{"compound": "Cs₂Te₅", "space_group": "C2/m, #12", "method": "r²SCAN", "avg. NN distance at the Cs site (10 neighbors) [Å]": 4.045}